NaGeAs (P3m1, trigonal)
functional: PBEsol+D3
min. optical phonon freq. at Γ (imag. as negative): 99.23 1/cm

yttrium thallium selenide YTlSe$_3$ (R3m, rhombohedral)
functional: MACE-MPA-0+D3(BJ) (machine-learned potential)
min. optical phonon freq. at Γ (imag. as negative): 25.42 1/cm

Hg$_7$Se$_6$Te (R3m, rhombohedral), at 1 GPa
functional: PBEsol
min. optical phonon freq. at Γ (imag. as negative): 12.63 1/cm

strontium zirconium nitride SrZrN$_2$ (P4/nmm, tetragonal), on the lattice of SrTiN2
functional: PBEsol
min. optical phonon freq. at Γ (imag. as negative): 115.4 1/cm

Al$_2$Ga$_3$PAs$_4$ (R3m, rhombohedral), -0.8% uniaxial strain along [11-20]
functional: PET-OMat-S+D3(BJ) (machine-learned potential)
min. optical phonon freq. at Γ (imag. as negative): 43.28 1/cm

beryllium zinc sulfide BeZn$_3$S$_4$ (P-4m2, tetragonal)
functional: r2SCAN+D3(BJ)
min. optical phonon freq. at Γ (imag. as negative): 82.65 1/cm
direction-averaged optical dielectric constant: 5.325
orientationally averaged refractive index in the long-wavelength limit: 2.308
birefringence Δn (n$_e$ − n$_o$): 0.018

intermetallic RuPdNi$_2$ (P4/mmm, tetragonal), on the lattice of MnPdNi2
functional: HSE06
remark: doubtful: it relaxed to a cell whose proportions differ from the given one's by over 8%
min. optical phonon freq. at Γ (imag. as negative): 125.8 1/cm

CuGe$_2$As$_3$ (Imm2, orthorhombic)
functional: PET-MAD-S 1.6 (machine-learned potential)
remark: metallic, and in good metals electrons carry most of the heat; the lattice part leaves out scattering by electrons, so may be too high
min. optical phonon freq. at Γ (imag. as negative): 70.35 1/cm
directionally averaged lattice thermal conductivity κ$_L$ at 300 K: 15.45 W m⁻¹ K⁻¹
lattice thermal conductivity (κ$_{xx}$ + κ$_{yy}$ + κ$_{zz}$)/3 at 300 K with one isotope per element: 15.76 W m⁻¹ K⁻¹

MoMgTeO$_6$ (P312, trigonal)
functional: PBEsol
min. optical phonon freq. at Γ (imag. as negative): -156.0 1/cm

Zn$_2$Sb$_2$O$_7$ (C2/m, monoclinic)
functional: SevenNet-0 (machine-learned potential)
min. optical phonon freq. at Γ (imag. as negative): 52.74 1/cm

intermetallic AgCu$_3$Al$_4$ (Cmmm, orthorhombic)
functional: PBEsol
min. optical phonon freq. at Γ (imag. as negative): 52.41 1/cm

lead silicide PbSi$_3$ (C2/m, monoclinic), on the lattice of GeSi3
functional: r2SCAN
min. optical phonon freq. at Γ (imag. as negative): -26.36 1/cm